Calculated properties

We ran r²SCAN on CuInSeS (space group R3m) (300 K) (remark: metallic, and in good metals electrons carry most of the heat; the lattice part leaves out scattering by electrons, so may be too high) and found that its κ_L is 6.1 W m-1 K-1, its κ_L (isotopically pure) is 6.2 W m-1 K-1, its lattice thermal conductivity at a grain size of 100 nm is 3.3 W m-1 K-1, its thermal diffusivity due to phonons is 3.6 mm²/s, its ρc_v is 1.70 MJ/(m³ K) and its heat-capacity-weighted anharmonic linewidth-to-frequency ratio in percent is 3.3. We ran r2SCAN+rVV10 on In3GaSb4 (space group P-43m) (at 600 K) and found that its κ_L is 5.0 W m-1 K-1, its κ_L (isotopically pure) is 5.0 W m-1 K-1, its lattice thermal conductivity at a grain size of 100 nm is 2.7 W m-1 K-1, its thermal diffusivity due to phonons is 4.0 mm²/s, its ρc_v is 1.24 MJ/(m³ K) and its heat-capacity-weighted anharmonic linewidth-to-frequency ratio in percent is 2.1. We ran r2SCAN+U on Mg2VO3 (space group P-3m1) (at 600 K) and found that its κ_L is 14 W m-1 K-1, its κ_L (isotopically pure) is 14 W m-1 K-1, its lattice thermal conductivity at a grain size of 100 nm is 11 W m-1 K-1, its thermal diffusivity due to phonons is 3.4 mm²/s, its ρc_v is 4.03 MJ/(m³ K) and its heat-capacity-weighted anharmonic linewidth-to-frequency ratio in percent is 1.6. We ran r²SCAN on SrAgF4 (space group I4/mcm) (300 K) and found that its lattice thermal conductivity along the a axis is 3.0 W m-1 K-1, its κ_lat (b axis) is 3.0 W m-1 K-1 and its phonon thermal conductivity parallel to c is 3.9 W m-1 K-1. When ZrCl3 (space group C2/m) (at 300 K) is calculated with r2SCAN+rVV10, the κ_L is 2.2 W m-1 K-1, the κ_L (isotopically pure) is 2.3 W m-1 K-1, the lattice thermal conductivity at a grain size of 100 nm is 1.7 W m-1 K-1, the thermal diffusivity due to phonons is 1.5 mm²/s, the ρc_v is 1.51 MJ/(m³ K) and the heat-capacity-weighted anharmonic linewidth-to-frequency ratio in percent is 2.1. When AgIn2SbTe2 (space group Cmc21) (300 K) is calculated with r2SCAN+rVV10, the lattice thermal conductivity along the a axis is 1.6 W m-1 K-1, the κ_lat (b axis) is 1.4 W m-1 K-1 and the phonon thermal conductivity parallel to c is 1.6 W m-1 K-1. We ran r²SCAN on La3Bi5O12 (space group I-43m) (300 K) and found that its κ_L is 1.9 W m-1 K-1, its κ_L (isotopically pure) is 2.0 W m-1 K-1, its lattice thermal conductivity at a grain size of 100 nm is 1.3 W m-1 K-1, its thermal diffusivity due to phonons is 1.0 mm²/s, its ρc_v is 1.92 MJ/(m³ K) and its heat-capacity-weighted anharmonic linewidth-to-frequency ratio in percent is 3.6. We ran r2SCAN+U+rVV10 on MnMo2O8 (space group P-1) (300 K) and found that its κ_L is 9.0 W m-1 K-1, its κ_L (isotopically pure) is 9.1 W m-1 K-1, its lattice thermal conductivity at a grain size of 100 nm is 5.6 W m-1 K-1, its thermal diffusivity due to phonons is 3.8 mm²/s, its ρc_v is 2.33 MJ/(m³ K) and its heat-capacity-weighted anharmonic linewidth-to-frequency ratio in percent is 1.4. When Ba(AsF6)F (space group P-1) (300 K) is calculated with r²SCAN, the lattice thermal conductivity along the a axis is 1.2 W m-1 K-1, the κ_lat (b axis) is 0.58 W m-1 K-1 and the phonon thermal conductivity parallel to c is 0.70 W m-1 K-1. We ran r²SCAN on Ga2SiO4F2 (space group Pnma) (at 300 K) and found that its lattice thermal conductivity along the a axis is 13 W m-1 K-1, its κ_lat (b axis) is 11 W m-1 K-1 and its phonon thermal conductivity parallel to c is 12 W m-1 K-1. We ran r2SCAN+U on MnUO4 (space group Imma) (600 K) and found that its lattice thermal conductivity along the a axis is 3.7 W m-1 K-1, its κ_lat (b axis) is 4.2 W m-1 K-1 and its phonon thermal conductivity parallel to c is 2.6 W m-1 K-1. We ran r2SCAN+rVV10 on CsTmCoS3 (space group Cmcm) (600 K) and found that its lattice thermal conductivity along the a axis is 2.1 W m-1 K-1, its κ_lat (b axis) is 0.50 W m-1 K-1 and its phonon thermal conductivity parallel to c is 1.2 W m-1 K-1.